r2SCAN gives Y6CuS4 in Cmcm a convex hull distance ΔE_hull of 0.0 meV atom⁻¹, a cohesive energy of the solid of 5.39 eV atom⁻¹, a density of states at the Fermi level of 0.50 per eV per atom, an unenhanced Sommerfeld coefficient γ of 13.1 mJ/(mol K²) and a crystal density of 4.81 g/cc.

r²SCAN+rVV10 predicts that La6Sn2AsSe3 in C2/m has a convex hull distance ΔE_hull of 30 meV atom⁻¹, a cohesive energy of the solid of 5.38 eV atom⁻¹, a density of states at the Fermi level of 0.26 per eV per atom, an unenhanced Sommerfeld coefficient γ of 7.3 mJ/(mol K²), a crystal density of 6.18 g/cc and a formation energy with SOC of -1.755 eV atom⁻¹.

r2SCAN predicts that NbZnAl2 in I-4m2 has a convex hull distance ΔE_hull of 95 meV atom⁻¹, a cohesive energy of the solid of 4.08 eV atom⁻¹, a density of states at the Fermi level of 0.35 per eV per atom, an unenhanced Sommerfeld coefficient γ of 3.32 mJ/(mol K²) and a crystal density of 5.65 g/cc.

r2SCAN gives V2MnRh in P4/mmm a convex hull distance ΔE_hull of 93 meV atom⁻¹, a cohesive energy of the solid of 4.77 eV atom⁻¹, a density of states at the Fermi level of 0.79 per eV per atom, an unenhanced Sommerfeld coefficient γ of 7.44 mJ/(mol K²) and a crystal density of 7.98 g/cc.